First-principles data

When TaNbSnO6 (C2) is calculated with MACE-MPA-0 (machine-learned potential), the unit cell volume (36 atoms) is 488.7 Å³ and the volume per atom is 13.58 Å³.